Compound	Space group	Method	Theoretical band gap E_g [eV]
Pb₃Ag₂Zn₂P₄	P3̄m1	OFR2	0.00